- rhombohedral Al₃GaN₄ in R3m, rhombohedral: HSE06 unit cell volume (hexagonal axes, 48 atoms) 510.7 Å³, volume per atom 10.64 Å³
- orthorhombic RuW₃ in Immm, orthorhombic: HSE06 unit cell volume (Z = 2) 122.4 Å³, volume per atom 15.30 Å³
- orthorhombic Ti₂BiRbO₆ in Amm2, orthorhombic: r²SCAN unit cell volume 273.6 Å³, number of atoms in the cell 20
- Co2Sb2Se5 in Pmc21: r²SCAN+rVV10 unit cell volume (72 atoms) 1512 Å³
- cubic Ni₄HfTm in F4̄3m, cubic: r²SCAN unit cell volume (Z = 4) 334.1 Å³
- monoclinic Hf₂Sc₂CaN₅ in C2/m, monoclinic: r²SCAN unit cell volume 239.2 Å³, number of formula units Z 2
- tetragonal CuPdPtHf in I4̄m2, tetragonal: r²SCAN unit cell volume 122.9 Å³, number of atoms in the cell 8
- γ'-MoC in P6₃/mmc, hexagonal: PBEsol unit cell volume 81.80 Å³, number of atoms in the cell 8
- monoclinic AlCuSeS in Cc, monoclinic: HSE06 unit cell volume 323.7 Å³, number of formula units Z 4
- monoclinic NbYO₄ in C2/m, monoclinic: LDA unit cell volume (24 atoms) 355.9 Å³
- RbAu2Bi4 in P42/mnm: r²SCAN+rVV10 unit cell volume 412.4 Å³, number of atoms in the cell 14
- InAsO3 in Pnma: r²SCAN unit cell volume 250.8 Å³, number of formula units Z 4
- AuInAg in R-3m: HSE06 unit cell volume (hexagonal axes) 402.5 Å³, number of formula units Z 6, volume per atom 22.36 Å³
- cubic LaBa₂SbO₆ in Fm3̄m, cubic: SevenNet-l3i5+D3(BJ) (machine-learned potential) unit cell volume 655.6 Å³, number of atoms in the cell 40
- LaPd6ThS8 in Pm-3: r²SCAN unit cell volume 308.2 Å³, number of atoms in the cell 16
- tetragonal CuGe₂ in I4/mmm, tetragonal: PBE unit cell volume 103.0 Å³, number of atoms in the cell 6
- rhombohedral TiYN₂ in R3̄m, rhombohedral: HSE03 unit cell volume (hexagonal axes, Z = 3) 138.7 Å³
- cubic Ga₃AlAu₄Zr₄ in P4̄3m, cubic: HSE06 unit cell volume 245.8 Å³, number of atoms in the cell 12
- tetragonal WMgSrBaO₆ in P4/nmm, tetragonal: HSE06 unit cell volume (Z = 2) 256.4 Å³, volume per atom 12.82 Å³
- Fe7Mo in Im-3m: MACE-MPA-0 (machine-learned potential) unit cell volume (Z = 2) 194.9 Å³
- cubic AlZnLaCa in F4̄3m, cubic: r²SCAN unit cell volume (Z = 4) 422.2 Å³
- hexagonal HgAuLa₂Si₂ in P6̄m2, hexagonal: PBEsol unit cell volume 140.3 Å³, number of formula units Z 1, volume per atom 23.38 Å³
- orthorhombic GaBiO₃ in Pnma, orthorhombic: PBEsol unit cell volume (Z = 4) 233.2 Å³
- monoclinic CdTl₃F₅ in C2/m, monoclinic: r²SCAN+rVV10 unit cell volume 690.8 Å³, number of atoms in the cell 36